First-principles data

compound & space group & functional & unit cell volume [Å³] & number of atoms in the cell & volume per atom [Å³] \\
\hline
tetragonal ordered Ba$_{0.5}$Ca$_{0.5}$NH & I4/mcm & HSE06 & 327.1 & 24 & 13.63 \\